Bi2 Pd8 Sc1 in C2/m; DFT-r2SCAN; ρλ product along the least favorable axis: 25.5 ×10⁻¹⁶ Ω m²
As2 Mo1 V1 in Pmc21; DFT-r2SCAN; ρλ product along the least favorable axis: 98.3 ×10⁻¹⁶ Ω m²
As1 Ge1 Rh2 in Pmc21; DFT-r2SCAN; ρλ product along the least favorable axis: 49.4 ×10⁻¹⁶ Ω m²
Cu2 Sr2 Zn3 in C2/m; DFT-r2SCAN; ρλ product along the least favorable axis: 19.6 ×10⁻¹⁶ Ω m²
Rh1 Se4 in P21/c; r2SCAN+rVV10; ρλ product along the least favorable axis: 126 ×10⁻¹⁶ Ω m²
B2 Co2 Ta1 in I4/mmm; DFT-r2SCAN; ρλ product along the least favorable axis: 11.4 ×10⁻¹⁶ Ω m²
Mg5 Si3 Sr1 in Cmcm; DFT-r2SCAN; ρλ product along the least favorable axis: 605 ×10⁻¹⁶ Ω m²
Ga2 Hf1 Nb2 in P4/mbm; DFT-r2SCAN; ρλ product along the least favorable axis: 22.2 ×10⁻¹⁶ Ω m²
Ga1 Ta1 V2 in P4/mmm; DFT-r2SCAN; ρλ product along the least favorable axis: 36.7 ×10⁻¹⁶ Ω m²
Al3 Au1 La3 in C2/m; DFT-r2SCAN; ρλ product along the least favorable axis: 43.3 ×10⁻¹⁶ Ω m²
Ti2TaMo in Immm; DFT-r2SCAN; ρλ product along the least favorable axis: 14.4 ×10⁻¹⁶ Ω m²
Cu2 Sr3 in R-3; DFT-r2SCAN; ρλ product along the least favorable axis: 36.6 ×10⁻¹⁶ Ω m²
Y4HfPd15 in P4/mmm; DFT-r2SCAN; ρλ product along the least favorable axis: 24.4 ×10⁻¹⁶ Ω m²
B1 Ni4 Sr1 in P6/mmm; DFT-r2SCAN; ρλ product along the least favorable axis: 22.7 ×10⁻¹⁶ Ω m²
Pt2Zn2Ga in P-3m1; DFT-r2SCAN; ρλ product along the least favorable axis: 12.5 ×10⁻¹⁶ Ω m²
Co4 Ge6 Mg1 in I-42m; DFT-r2SCAN; ρλ product along the least favorable axis: 64.8 ×10⁻¹⁶ Ω m²
Au1 Zn2 in Cmcm; DFT-r2SCAN; ρλ product along the least favorable axis: 10.6 ×10⁻¹⁶ Ω m²
Al1 Ga2 Mo12 Si1 in Pmmm; DFT-r2SCAN; ρλ product along the least favorable axis: 15.7 ×10⁻¹⁶ Ω m²
Ag4 Al5 Zn2 in C2/m; DFT-r2SCAN; ρλ product along the least favorable axis: 19.5 ×10⁻¹⁶ Ω m²
MgAu2In in Pmmn; DFT-r2SCAN; ρλ product along the least favorable axis: 12.0 ×10⁻¹⁶ Ω m²
As1 Ru1 V1 in Pnma; DFT-r2SCAN; ρλ product along the least favorable axis: 154 ×10⁻¹⁶ Ω m²
Sc8Ni2Zn in C2/m; DFT-r2SCAN; ρλ product along the least favorable axis: 74.3 ×10⁻¹⁶ Ω m²
As2 Hf1 Mn1 in P-6m2; DFT-r2SCAN; ρλ product along the least favorable axis: 58.7 ×10⁻¹⁶ Ω m²
Ca3 Ga2 Ge2 in Immm; DFT-r2SCAN; ρλ product along the least favorable axis: 190 ×10⁻¹⁶ Ω m²
Al1 Er1 Ni1 in P-62m; DFT-r2SCAN; ρλ product along the least favorable axis: 16.9 ×10⁻¹⁶ Ω m²
Al1 Co2 in Cmmm; DFT-r2SCAN; ρλ product along the least favorable axis: 16.5 ×10⁻¹⁶ Ω m²; transport spin polarization: 80 %
Au2 Ba1 Zn2 in I4/mmm; DFT-r2SCAN; ρλ product along the least favorable axis: 23.5 ×10⁻¹⁶ Ω m²
Ni5 Pt6 Sn1 in Immm; DFT-r2SCAN; ρλ product along the least favorable axis: 11.5 ×10⁻¹⁶ Ω m²; transport spin polarization: 59 %
Ge1 Hf1 Ni5 in P4/mmm; DFT-r2SCAN; ρλ product along the least favorable axis: 35.1 ×10⁻¹⁶ Ω m²
Al4 Ge11 Y10 in C2/m; DFT-r2SCAN; ρλ product along the least favorable axis: 36.1 ×10⁻¹⁶ Ω m²
S4 Te1 Y5 in C2/m; DFT-r2SCAN; ρλ product along the least favorable axis: 23.8 ×10⁻¹⁶ Ω m²
Si1 Te2 Zr6 in P-62m; DFT-r2SCAN; ρλ product along the least favorable axis: 29.3 ×10⁻¹⁶ Ω m²; transport spin polarization: -7 %